Calculated properties

[MVS] ScMn2Si2 (space group I4/mmm), on the lattice of ErMn2Si2: density of states within about 0.2 eV of the Fermi level = 0.712 states/eV per atom, spin polarisation near the Fermi level = -4.28 %, largest spin moment on one atom = 2.875 μB
[MACE-MPA-0 (machine-learned potential)] NiFe3 (space group Pmmm) (remark: doubtful: it relaxed to a cell whose proportions differ from the given one's by over 8%): formation energy = 0.06 eV per atom